Computed values

Ge5Se7 (space group C2/m) by MACE-MPA-0 (machine-learned potential) (remark: doubtful: it relaxed to a cell whose proportions differ from the given one's by over 8%) → volume of the conventional unit cell 658.1 Å³, number of atoms in the cell 24
AgAuSb (space group P4/nmm) by DFT (r2SCAN) → volume of the conventional unit cell 128.5 Å³, number of atoms in the cell 6, volume per atom 21.41 Å³
CGe2Si5 (space group I-42m) by DFT-PBEsol → volume of the conventional unit cell 280.9 Å³, number of formula units Z 2
RhNi2 (space group P-3m1) by DFT-PBEsol → volume of the conventional unit cell (Z = 1) 35.10 Å³
C15H11NO2S6 (space group P-1) by r2SCAN+rVV10 → volume of the conventional unit cell (Z = 2) 821.8 Å³
Bi3Ga4In2P3 (space group P3m1) by PET-OMat-S (machine-learned potential) → volume of the conventional unit cell (12 atoms) 346.0 Å³
Br5I2La2Th (space group I4/mmm) by r2SCAN+U → volume of the conventional unit cell 1305 Å³, number of formula units Z 4
BN (space group F-43m) by rSCAN → volume of the conventional unit cell (Z = 4) 46.84 Å³
Ru (space group Fm-3m) by DFT-PBE → volume of the conventional unit cell (4 atoms) 55.32 Å³, volume per atom 13.83 Å³
Sr6Y2V4O15 (space group C2) by PBE+U → volume of the conventional unit cell (54 atoms) 823.0 Å³
PbSnSe2 (space group R-3m) by DFT-PBE → volume of the conventional unit cell (hexagonal axes, 12 atoms) 346.3 Å³
Li2CrO3 (space group C2/m) by r2SCAN+U → volume of the conventional unit cell 200.6 Å³, number of formula units Z 4